Calculated properties

Ta2Co2O7 (C2/m, #12)
functional: r2SCAN+U
effective hole mass parallel to b: 3.3 m_0
hole effective mass at 2° from the c axis: 9.2 m_0
hole effective mass at 2 degrees from the direction perpendicular to the bc plane: 17 m_0